Computed values

Formula, Space group, System, Theory, Remark, Result, observed
Ag2AuSb, "P-6m2, #187", -, PBEsol, -, "resistivity times mean free path, ρλ (along c) 14.34 10⁻¹⁶ Ω m²", -
AlHf3C2 MAX phase, "P63/mmc, #194", -, r2SCAN, -, net magnetic moment 0.00 μB/atom, -
kotulskite (PdTe), "P63/mmc, #194", -, r2SCAN, -, formation energy -0.35 eV/atom, "formation enthalpy = -37.7 kJ/mol (kotulskite, 298.15 K)"
Al3YLa2O9, "P4/mmm, #123", "biaxially strained by +1.5% in the (001) plane, cell otherwise fixed", LAK, -, mean electron effective mass 0.55 m_e, -
Fe5Ca3O11, "Pm, #6", -, r2SCAN+U, -, density 4.69 g/cm³; energy above competing phases 46 meV/atom, -
AuLiI2, "C2/m, #12", -, r2SCAN+rVV10, -, net magnetic moment 0.00 μB/atom, -
K2Na2O3, "P-6m2, #187", -, r2SCAN, -, formation energy -1.18 eV/atom, -
Pd4NaP2, "R-3m, #166", -, r2SCAN+rVV10, -, density 7.37 g/cm³; energy above competing phases 127 meV/atom; cohesive energy 4.13 eV/atom; states at Fermi level 0.51 per eV per atom, -
PbBrI, "P3m1, #156", +1.6% (0001) biaxial strain, LDA, -, lowest optical phonon at the zone centre (negative if imaginary) 65.06 cm⁻¹, -
delta-HAlO2, "Pmn21, #31", +3% (001) biaxial strain, MACE-MPA-0 (machine-learned potential), -, "energy relative to the unstrained cell 14.50 meV/atom; mean in-plane stress, positive in tension 10.01 GPa", -
CsLaCdTe3, Cmcm, -, HSE06, -, calculated band gap 2.46 eV, -
Mg3PoSe2, "Cc, #9", -, r2SCAN+rVV10, -, volume 29.1 Å³/atom, -
VCsO2, "I-42d, #122", -, r2SCAN+rVV10, -, density 4.93 g/cm³; energy above competing phases 121 meV/atom; cohesive energy 5.10 eV/atom; states at Fermi level 0.06 per eV per atom, -
"silver-doped ZnO with a dopant concentration of 10^15 cm⁻³, annealed at 500 °C after growth at 500 °C, an anion share of 1 and a hydrogen partial pressure of 10^−1 bar", -, -, HSE (33% exact exchange) defect energies in mass-action equations, "hydrogen from H2 or its compound with the anion, whichever gives it the lower chemical potential", log10 of the solubility per cm³ 12.69; supersaturation 0.362 eV, -
TcInO4, "I41/a, #88", -, r2SCAN, -, net magnetic moment 0.00 μB/atom, -
Na2Cu6S5, I-4m2, -, r2SCAN, -, density 4.61 g/cm³; energy above competing phases 60 meV/atom; cohesive energy 3.59 eV/atom; states at Fermi level 0.51 per eV per atom, -